| Compound | Symmetry | Theory | Remark | Result |
|---|---|---|---|---|
| As1 Co2 S2 Sb1 | P21, No. 4 | PBEsol | - | cell volume V (Z = 2) 179.3 Å³; volume per atom 14.94 Å³ |
| BaCaPd | P21/m | r2SCAN | - | cell volume V 225.9 Å³; number of atoms in the cell 6; volume per atom 37.65 Å³ |
| Cl1 Cs1 O4 | P4/n, No. 85 | r2SCAN | - | cell volume V (Z = 2) 218.6 Å³ |
| Au3 Ca1 Sr1 | Cmcm, No. 63 | r2SCAN | - | cell volume V 510.6 Å³; number of atoms in the cell 20; volume per atom 25.53 Å³ |
| Ra2LaTaO6 | I4/m | r2SCANh | - | cell volume V 333.2 Å³; number of formula units Z 2 |
| MgAs2O4 | C2/m | PBEsol | doubtful: two programs disagree under PBEsol | cell volume V (14 atoms) 198.8 Å³ |
| O4 Si1 Sn1 | C2221, No. 20 | LDA | - | cell volume V (24 atoms) 343.5 Å³ |
| ZrTa3Re4 | P4/mmm | r2SCAN | - | cell volume V 132.6 Å³; number of formula units Z 1 |
| ScAl3B8 | P6/mmm | r2SCAN | - | cell volume V (Z = 1) 105.5 Å³ |
| F12 K3 Mn2 Rb1 | P-4m2, No. 115 | PBE+U | - | cell volume V 302.8 Å³; number of formula units Z 1; volume per atom 16.82 Å³ |
| Hg1 Li2 S3 Se1 Si1 | P1, No. 1 | PBEsol | - | cell volume V (Z = 1) 170.9 Å³ |
| Cu5 Nb1 | Cmmm, No. 65 | PBEsol | - | cell volume V (12 atoms) 150.2 Å³ |
| Cd1 Se3 Te2 Zn4 | R3m, No. 160 | PET-MAD-S 1.6 (machine-learned potential) | - | cell volume V (hexagonal axes, 30 atoms) 783.1 Å³ |
| B1 Ru1 Ta1 | Pmma, No. 51 | PBE | - | cell volume V (Z = 6) 220.9 Å³; volume per atom 12.27 Å³ |
| BaTaO3 | Pm-3m | HSEsol | - | cell volume V (5 atoms) 66.46 Å³ |
| V4CuGa | Cmmm | HSE06 | - | cell volume V 160.1 Å³; number of atoms in the cell 12 |
| Cu1 In5 | I4/mcm, No. 140 | r2SCAN | - | cell volume V (Z = 4) 559.7 Å³ |
| F1 Ir2 O3 | Amm2, No. 38 | r2SCAN | - | cell volume V (12 atoms) 133.9 Å³ |
| As4 Pd1 Te8 Ti8 | R3m, No. 160 | r2SCAN | - | cell volume V (hexagonal axes, 63 atoms) 1514 Å³; volume per atom 24.03 Å³ |
| C1 Fe4 Sn1 Ti2 | P4/mmm, No. 123 | PBE | - | cell volume V (Z = 1) 95.99 Å³; volume per atom 12.00 Å³ |
| Pd2Se3Cl | P-1 | r2SCAN+rVV10 | - | cell volume V (12 atoms) 263.2 Å³ |
| C1 Te2 | Pnma, No. 62 | r2SCAN+D3(BJ) | - | cell volume V (Z = 4) 417.2 Å³ |
| Ir2 Li1 Sc4 | R-3m, No. 166 | HSE06 | - | cell volume V (hexagonal axes, 21 atoms) 401.0 Å³ |
| Nb2O5 | C2/m | HSE06 | doubtful: a label or description may not fit the structure that was computed | cell volume V (14 atoms) 247.1 Å³ |